crystal & symmetry & case & method & mobility of electrons at 600 K by AMSET [cm²/(V s)] & mobility of electrons at 600 K by AMSET along the second-best axis [cm²/(V s)] & share of polar phonons in the pure crystal's scattering of electrons at 600 K [%] & rate at which polar phonons scatter electrons in the pure crystal at 600 K [per ps] & mobility with 10¹⁹ electrons per cm³ at 600 K by AMSET [cm²/(V s)] & conductivity with 10¹⁹ electrons per cm³ at 600 K by AMSET [S/cm] \\
\hline
Sc1 Se3 Si1 & R$\bar{3}$ & temperature: 600, bands: hse06, carriers: electrons, doping: 19 & AMSET without the carriers' screening of phonons (r2SCAN's bands fitted to HSE06's, with spin-orbit coupling) & 11 & 17 & 98 & 174.9 & 9 & 14 \\